Computed values

compound & space group & theory & nearest neighbours (Ni–P) [Å] & nearest neighbours (Mg–Ni) [Å] \\
\hline
MgNi$_{5}$P & #123 & DFT-r2SCAN & 2.21 & 2.53 \\